DFT-r2SCAN predicts that LiRh2Si2 in P4/mbm, #127 has a superconducting gap Δ of 0.023 meV, a London length λL of 54 nm, a superconducting coherence length of 4400 nm, a Sommerfeld constant γ including the electron-phonon factor (1 + λ) of 3.5 mJ/(K² mol of formula units), a Fermi-level density of states g(EF) summed over spin of 0.22 per eV per atom and a ħω_p of 4.3 eV.
DFT-r2SCAN gives CsZn4P3 in P4/mmm a vib. free energy (50 K) of 29 meV per atom, a vib. free energy (100 K) of 24 meV per atom, a vib. free energy (200 K) of 2 meV per atom, a vib. free energy (298 K) of -31 meV per atom, a vib. free energy (600 K) of -176 meV per atom and a vib. free energy (1000 K) of -426 meV per atom.
DFT-r2SCAN predicts that wurtzite-stannite copper zinc germanium sulfide (110) in Pmn2_1, #31 (ZnS-terminated, with CuS beneath, from the bulk band edges) has a surface electron affinity (EA) of 3.99 eV.
DFT-r2SCAN gives TaVTi4Ga2 in I4/mmm, #139 (ε_biax = +2% in the (001) plane, all other strains zero) a lowest zone-center optical phonon frequency (negative if imaginary) of 87.68 1/cm.
DFT-r2SCAN predicts that Cu2HgSnSe3S in Cm has a mean Cu Bader volume of 15.2 Å^3, a mean Hg Bader volume of 26.0 Å^3, a mean Sn Bader volume of 21.5 Å^3, a mean Se Bader volume of 29.1 Å^3 and a mean S Bader volume of 25.4 Å^3.
DFT-r2SCAN predicts that S diffusing interstitially in β-gallium oxide (q=0) (remark: this method missed its lab check) has a diffusion barrier along [0 1 0] of 0.44 eV.
DFT-r2SCAN predicts that CaPd8Al4 in I4/mmm, #139 has an interband ε2 at 3 eV of 11 and an interband ε2 at 5 eV of 4.7.
DFT-r2SCAN gives Y2FeSi2 in Immm a Drude plasma energy ħΩ_p of 2.00 eV, a √⟨v_F²⟩ of 2.71 ×10⁵ m/s, a ρλ of 36.8 ×10⁻¹⁶ Ω m², a min. plasma freq. of 1.66 eV, a maximum plasma frequency of 2.32 eV and a resistivity × MFP along the best axis of 29.4 ×10⁻¹⁶ Ω m².
DFT-r2SCAN predicts that α-cerium sesquisulfide has a Drude plasma energy ħΩ_p of 0.49 eV, a √⟨v_F²⟩ of 1.13 ×10⁵ m/s, a ρλ of 392 ×10⁻¹⁶ Ω m², a min. plasma freq. of 0.45 eV, a maximum plasma frequency of 0.52 eV and a resistivity × MFP along the best axis of 287 ×10⁻¹⁶ Ω m².
In the lab, unstrained CeO2 (fluorite, Fm-3m) shows a refractive index of 2.2 (infrared). HSE06+BSE gives ceria (CeO2) in Fm-3m (-1.5% biaxial strain in the (110) plane) (remark: doubtful) an exciton binding energy (lowest direct state) of 0.418 eV, a lowest optically allowed excitonic transition energy of 3.281 eV and a RI at 589 nm (incl. excitons) of 2.712.
DFT-r2SCAN predicts that Hf2Rh in I4/mmm, #139 has a CIE 1976 lightness of 79, a CIELAB a* of -6, a yellowness (b*) of 4 and a C*ab of 7.
DFT-r2SCAN gives TaVWSi6 in Fmm2 a mean atomic volume of 13.5 Å³ per atom.
r2SCAN+rVV10 gives Cs2MnS2 in Ibam, #72 a total magnetic moment per atom of 0.00 Bohr magnetons per atom.
DFT-r2SCAN gives Pd2GaTe in P2_1/c, #14 a ΔEf of -0.50 eV/atom.
r2SCAN+rVV10 gives YAsOSe2 in P4/nmm, #129 a hull distance of 40 meV per atom, a cohesive energy (E_coh) of 4.89 eV/atom and a ρ of 5.51 g/cc.
DFT-r2SCAN gives Ti2Co6C in Fm-3m, #225 a total magnetic moment per atom of 0.22 Bohr magnetons per atom.
DFT-r2SCAN gives ZrTi5N6 in C2/m, #12 an elastic constant C44 of 204 GPa, an elastic constant C55 of 201 GPa, an elastic constant C66 of 172 GPa, an elastic constant C15 of -33.3 GPa, an elastic constant C25 of 22.5 GPa and an elastic constant C35 of -0.2 GPa.
In experiments on Li2O2 (hexagonal, P63/mmc), the formation enthalpy is -632.62 kJ/mol (298 K). MACE-MPA-0 (machine-learned potential) gives LiO (lithium peroxide) in Fm-3m, #225 a ΔEf of -1.16 eV/atom.
DFT-r2SCAN predicts that Na2In in C2221 has an elastic constant C44 of 12.9 GPa, an elastic constant C55 of 8.6 GPa and an elastic constant C66 of 12.3 GPa.
r2SCAN+SOC gives Tl2MnCrS4 in Fddd, #70 an orbital moment per Cr atom (M ∥ c) of -0.016 Bohr magnetons.
r2SCAN+rVV10 predicts that Rb2CaInBr5 in Cmc2_1, #36 has a mean Rb Bader volume of 29.1 Å^3, a mean Ca Bader volume of 13.9 Å^3, a mean In Bader volume of 34.4 Å^3 and a mean Br Bader volume of 42.7 Å^3.
DFT-r2SCAN gives Pb4Zr3TiO12 (PZT 75/25) in P1, #1 (remark: signs depend on the cell's orientation) a SHG tensor component d22 of -8.78 pm/V, a SHG tensor component d33 of 4.83 pm/V, a SHG tensor component d31 of -3.64 pm/V, a SHG tensor component d16 of -3.05 pm/V, a SHG tensor component d32 of 2.62 pm/V and a SHG tensor component d11 of -1.55 pm/V.
DFT-r2SCAN predicts that BaSr2CaNi in P4/mmm has a wavelength of the dip in reflectivity of 600 nm and a reflectivity at the dip wavelength of 48 %.
DFT-r2SCAN gives Ca3MoO6 in R-3, #148 (T = 600 K) an upper cut-off frequency enclosing 50% of the integrated spectral thermal conductivity κ(ω) of 69 1/cm and an upper cut-off frequency enclosing 90% of the integrated spectral thermal conductivity κ(ω) of 174 1/cm.
DFT-PBEsol predicts that BaSrTe2 in P4/mmm (+2% uniaxial strain along [001], other dimensions held) has an E(ε) − E(0) of 3.555 meV per atom and an axial stress under uniaxial loading (tensile positive) of 1.442 GPa.
r2SCAN+rVV10 gives ZnSn3O4 in Pmm2, #25 a lowest zone-center optical phonon frequency (negative if imaginary) of 71.83 1/cm.
DFT-r2SCAN gives La3Sc2Ga3O12 in Ia-3d a shear modulus of 74.7 GPa, a Young's modulus of 193 GPa, a lateral contraction ratio ν of 0.29, a ρ of 5.67 g/cc, a bulk modulus of 152 GPa and a universal anisotropic index of 0.03.
r2SCAN+U+rVV10 predicts that Cs6Fe3Br14 in P1, #1 has an effective DOS Nv (T = 300 K) of 4.2e+20 per cm³, a splitting between the top valence band and the next same-spin band of 0.71 eV and an energy distance to the opposite-spin VBM of 0.79 eV.
DFT-r2SCAN gives NaGd4S5 in I4/m, #87 a mean atomic volume of 22.0 Å³ per atom.
DFT-HSE06 predicts that Mg2V3O8 (100) in C2/m, #12 (thickness t = 9.8 Å) (remark: doubtful: the cell isn't fully relaxed) has a calculated band gap of 2.37 eV.
r2SCAN+rVV10 predicts that Immm LiC(011)/P-1 In4Sn3O12(001) has a work of separation of 1.34 J/m², a minimum interfacial distance of 1.85 angstrom and an interfacial dipole shift of -1.49 eV.
DFT-r2SCAN predicts that CdSiN2 in I-42d (at 300 K) has a median mean free path of heat carriers of 270 nm, a median group velocity of heat-carrying phonons of 3.8 km s⁻¹ and a median heat-carrier lifetime of 66 ps.